Computed values

According to r2SCAN+rVV10, Al2SrSe2S2 [Cccm, #66] (temperature: 300 K) has a lattice thermal conductivity κ_L in the a direction of 4.3 W/mK, a lattice thermal conductivity along the b axis of 2.2 W/mK and a lattice thermal conductivity κ_l in the c direction of 1.9 W/mK.
At the r2SCAN+U level, V2SiO5 [Fddd] shows an average frequency weighted by the V partial VDOS of 293 cm⁻¹, an average frequency weighted by the Si partial VDOS of 595 cm⁻¹ and an average frequency weighted by the O partial VDOS of 487 cm⁻¹.
At the DFT-r2SCAN level, MoAl2O6 [P2_1/c, #14] shows an E_f of -2.7 eV/atom.
At the DFT-r2SCAN level, melilite-type Be2Nd2SiO7 shows an rms displacement of Nd along c at 298 K of 0.066 angstrom, a 298 K rms displacement ⟨u_⊥c²⟩^(1/2) of neodymium atoms of 0.058 angstrom, an rms displacement of Be along c at 298 K of 0.067 angstrom, a 298 K rms displacement ⟨u_⊥c²⟩^(1/2) of beryllium atoms of 0.074 angstrom, an rms displacement of Si along c at 298 K of 0.058 angstrom and a 298 K rms displacement ⟨u_⊥c²⟩^(1/2) of silicon atoms of 0.055 angstrom.
At the EAM (force field) level, Ag2CuNi9 [C2/m, #12] shows a K_0 of 123 GPa.
According to DFT-r2SCAN, CoMgSc3 [P2_1/m, #11] has a Sc 3d partial density of states at the Fermi level per eV per Sc atom of 0.82 and a Co 3d partial density of states at the Fermi level per eV per Co atom of 0.34.
At the r2SCAN+U shifted to the HSE06 gap level, Mn2Co3Li7O12 [C2/m, #12] shows a long-wavelength refractive index of 2.21, an optical permittivity ε_opt of 4.88, a refractive index at 589 nm of 2.30, a long-wavelength birefringence of 0.173, a birefringence Δn at 589 nm of 0.196 and a V-number of 18.
At the r2SCAN + SOC level, electrons in Rh2CaO4 [Pnma, #62] (remark: The undoped crystal's own electrons and holes change the coefficient by 10 μV/K or more up to 10¹⁸ per cm³ at 900 K, and the second set's often at heavier doping and lower temperature too. Those values hang on the gap, and on giving electrons and holes the same relaxation time. r2SCAN usually makes a gap too narrow. HSE06 gives these bands a gap of 2.76 eV) shows a 300 K Seebeck coefficient when doped to 1e+18 carriers per cubic centimeter of -497 μV/K, a 300 K Seebeck coefficient when doped to 1e+19 carriers per cubic centimeter of -301 μV/K, a 300 K Seebeck coefficient when doped to 1e+20 carriers per cubic centimeter of -132 μV/K and a 300 K Seebeck coefficient when doped to 1e+21 carriers per cubic centimeter of -85 μV/K.
According to r2SCAN+rVV10, Zn3P2S8 [P-4n2, #118] has a rigidity modulus of 23 GPa and a Young's modulus of elasticity of 59 GPa.
According to DFT-r2SCAN, Cr2LuSi2 [I4/mmm, #139] has a nearest-neighbour spacing d(Si–Si) of 2.34 angstrom, a minimum chromium–silicon bond distance d_min of 2.46 angstrom and a minimum lutetium–silicon bond distance d_min of 3.00 angstrom.
According to DFT-r2SCAN, CuS2O7 [P-1, #2] has a K_0 of 38 GPa.
At the DFT-r2SCAN level, DyCuGe [P63mc] shows a resistivity temperature coefficient α at 300 K of 0.35 % per K, a 77 K resistivity of 6.4 micro-ohm cm, a ρ_wire (8 nm, 300 K, best of three axes) of 66 micro-ohm cm, a current-weighted MFP at 300 K of 17 nm, a Drude relaxation time at 300 K of 28 fs and a Wiedemann–Franz electronic thermal conductivity at 300 K of 20 W/mK.
According to DFT-r2SCAN, Mo3W2Ta3 [Pmmm, #47] has an imaginary part of the interband dielectric function at 3 eV of 21 and an imaginary part of the interband dielectric function at 5 eV of 21.
At the DFT-r2SCAN level, Zr4TaAl3 [I4/mcm] shows an E_f of -0.4 eV/atom.
At the DFT-r2SCAN level, Cu3Pd4As [I4/mmm, #139] shows an E_f of -0.2 eV/atom.
According to DFT-r2SCAN, Ni2TeS6 [P-31m, #162] has a calculated energy gap of 0.0 eV.
According to HSE12, the (110) surface of GeTe2 [I-42d] (8.3 Å film) has a calculated minimum direct band gap of 0.650 eV.
At the DFT-HSE06 level, calcite-type thulium orthoborate shows a static dielectric constant of 11.
At the r2SCAN with HSE06 band edges level, Cd vacancy in CdZnS2 [Pna21] (remark: further charges may be stable) shows an unpaired-electron count n_unp at a net charge of +2 of 0.00, an unpaired-electron count n_unp at a net charge of -1 of 1 and an unpaired-electron count n_unp at a net charge of -2 of 0.00.
At the r2SCAN+U level, Pu2LaBa3O9 [P3m1, #156] shows a Pu 6d orbital occupancy per atom of 1.5, an occupied Pu 6d band center relative to the valence band maximum of -3.65 eV, a Pu 5f orbital occupancy per atom of 4.7, an occupied Pu 5f band center relative to the valence band maximum of -1.66 eV, an O 2p orbital occupancy per atom of 4.8 and an occupied O 2p band center relative to the valence band maximum of -2.67 eV.
At the DFT-r2SCAN level, Cu6TlS4 [I4/mmm, #139] shows a wavelength of the dip in reflectivity of 450 nm and a reflectance at the dip of 26 %.
At the r2SCAN+U+rVV10 level, Na2CuMnI6 [R3] shows a plasma frequency of 0.86 eV, an RMS Fermi velocity of 1.33 ×10⁵ m/s, a ρλ of 98.0 ×10⁻¹⁶ Ω m², a smallest intraband plasma frequency of 0.31 eV, a highest plasma frequency ω_p in any direction of 1.03 eV and a figure of merit ρλ along the optimal transport axis of 70.0 ×10⁻¹⁶ Ω m².
At the DFT-r2SCAN level, AlBe4Fe [F-43m, #216] shows an interstitial electron count per f.u. of 4.57.
At the DFT-r2SCAN level, TiCu2Ga3 [Cmmm] shows a Re(ε) at 633 nm of 6.2 and a dielectric loss factor ε″ at 633 nm wavelength of 22.
According to r2SCAN + SOC, holes in In(NO3)3 (indium trinitrate) [Cc, #9] (remark: The holes are so heavy that they may hop rather than move in bands, which the calculation assumes) has a max. power factor/τ (T = 300 K) of 6.4 ×10¹⁰ W/(m K² s), a max. power factor/τ (T = 600 K) of 5.1 ×10¹⁰ W/(m K² s) and a max. power factor/τ (T = 900 K) of 4.4 ×10¹⁰ W/(m K² s).
At the r2SCAN+rVV10 level, C12H4Cl8CrN2 [C2/c] shows an average Bader volume of Cr of 8.8 Å^3, an average Bader volume of C of 9.6 Å^3, an average Bader volume of N of 15.3 Å^3, an average Bader volume of H of 6.1 Å^3 and an average Bader volume of Cl of 30.0 Å^3.
At the DFT-r2SCAN level, MoV3Nb2 [R-3m, #166] shows a colour parameter L* of 83, a CIELAB a* (+ red, − green) of 0.00, a CIE b* of -1 and a CIELAB chroma of 1.
At the PBEsol+D3(BJ) level, Sb_Sn (site 2 of 2) in Sn4GeSe10 [P-3m1, #164] (site fraction 1/12) shows a calculated energy gap between occupied and unoccupied states of 0.000 eV.
According to DFT-r2SCAN, LaCu3Ga2 [Cmmm] has a rigidity modulus of 51.0 GPa, a Young's modulus of elasticity of 131 GPa, a ν of 0.29, a calculated density of 7.81 g/cm³, a modulus of hydrostatic compression of 102 GPa and a universal anisotropy of 0.20.
According to HISS+SOC, RuOsTe4 [P2/m] has a calculated minimum direct band gap of 1.826 eV.
According to r2SCAN+rVV10, PaInTl2Se4 [P2/m, #10] has a Pa spin moment magnitude (with SOC) of 0.58 Bohr magnetons.
According to DFT-r2SCAN, the (101) surface of Sr3V2H2O5 [Immm] (ending in half a plane of Sr over H, Sr and O) has a surface energy per unit area of 1.2 J/m^2.